DFT results

formula	symmetry	theory	result
trigonal HfSi2C3	P3m1	DFT (PBEsol)	cell volume V 144.4 Å³; number of formula units Z 2
LiNi2As2	Fmmm	PET-OMat-S (machine-learned potential)	conventional cell volume 311.2 Å³; number of atoms in the cell 20; volume per atom 15.56 Å³